Computed values

Ga2AgLiS4 [I-4, tetragonal] by HSE06 -> calculated minimum direct band gap 3.21 eV